{"formula": "SnZrS3", "sg": "Pnma", "xc": "the study of doping limits (r2SCAN, against HSE06's band edges)", "n-type Fermi-level pinning position below the conduction band edge [eV]": -0.108, "Fermi-level limit for hole doping, measured upward from the top of the valence band [eV]": 0.21}